Calculated properties

compound & space group & functional & remark & result \\
\hline
BiSbS$_3$ & No. 160 & PET-OMAD-S+D3(BJ) (machine-learned potential) & - & unit cell volume (hexagonal axes, 15 atoms) 347.6 Å³ \\
Ti$_2$SbTe$_2$ & No. 166 & r²SCAN+rVV10 & - & unit cell volume (hexagonal axes) 378.9 Å³; number of atoms in the cell 15; volume per atom 25.26 Å³ \\
CuTlSe$_2$ & No. 122 & optB86b-vdW & - & unit cell volume (Z = 4) 416.2 Å³ \\
Bi$_2$PdCs$_2$ & No. 63 & DFT (PBE) & - & unit cell volume (Z = 4) 864.2 Å³ \\
Rh$_4$ZrSi$_2$ & No. 62 & r2SCAN meta-GGA & - & unit cell volume 398.4 Å³; number of atoms in the cell 28; volume per atom 14.23 Å³ \\
SnGaCo & No. 216 & DFT (PBEsol) & - & unit cell volume (12 atoms) 200.7 Å³ \\
La$_3$Si$_3$Sb & No. 10 & r2SCAN meta-GGA & - & unit cell volume 1969 Å³; number of atoms in the cell 70; volume per atom 28.13 Å³ \\
AgLi$_2$SbS$_4$ & No. 121 & r2SCAN meta-GGA & - & unit cell volume 357.9 Å³; number of formula units Z 2 \\
FeMnSr$_4$N$_4$ & No. 8 & r2SCAN meta-GGA & - & unit cell volume (20 atoms) 365.0 Å³; volume per atom 18.25 Å³ \\
V$_3$Li$_2$SeO$_8$ & No. 166 & PBE+U & - & unit cell volume (hexagonal axes) 464.1 Å³; number of atoms in the cell 42 \\
CdZnSeTe & P3m1 & DFT (PBE) & - & unit cell volume 118.5 Å³; number of formula units Z 1 \\
strontium pernitride & No. 139 & BEEF-vdW & - & unit cell volume 94.38 Å³; number of atoms in the cell 6 \\
V3AsP & P4/m & DFT (PBE) & - & unit cell volume (Z = 4) 277.0 Å³; volume per atom 13.85 Å³ \\
praseodymium oxyselenide & No. 164 & r2SCAN meta-GGA & - & unit cell volume (Z = 1) 97.32 Å³ \\
TiMgAc$_2$O$_6$ & No. 148 & r2SCAN meta-GGA & - & unit cell volume (hexagonal axes, 30 atoms) 380.7 Å³ \\
MnTlF$_6$ & No. 148 & r2SCAN meta-GGA & doubtful: two programs disagree under PBEsol & unit cell volume (hexagonal axes) 348.2 Å³; number of atoms in the cell 24; volume per atom 14.51 Å³ \\